Computed values

PET-OMat-S (machine-learned potential) run on TiVSi4 (space group Amm2) finished: lowest optical phonon at the zone centre (negative if imaginary) = 174.8 cm⁻¹
DFT-PBEsol run on w-aluminum nitride, pressure: 10 GPa finished: lowest optical phonon at the zone centre (negative if imaginary) = 234.9 cm⁻¹, mean lattice thermal conductivity at 300 K = 400.0 W/(m K), lattice thermal conductivity across the c axis at 300 K = 409.9 W/(m K), lattice thermal conductivity along the c axis at 300 K = 380.3 W/(m K), mean lattice thermal conductivity at 300 K with a single isotope of each element = 400.6 W/(m K); vs measured: AlN (P63mc) at ambient pressure: thermal conductivity 250 W/(m K) (ceramic); AlN (wurtzite, P63mc) at ambient pressure: thermal conductivity 2.85 W/(cm K) (300 K, highest measured value)